Computed values

Compound, Space group, Method, Result
K5PaSe5, C2/m, r2SCAN+rVV10, electron mass (along b) 22 m_e
cesium tetraiodogallate, "I-4, No. 82", r2SCAN+rVV10, electron mass (in the ab plane) 0.93 m_e; electron mass (along c) 1.3 m_e
Tl2CdNpS4, "P2/m, No. 10", r2SCAN+rVV10, electron mass (along b) 3.2 m_e; electron mass (along a) 8.2 m_e
RaTe2O6, "Cmcm, No. 63", r2SCAN, electron mass (along a) 0.67 m_e; electron mass (along c) 1.5 m_e; electron mass (along b) 1.8 m_e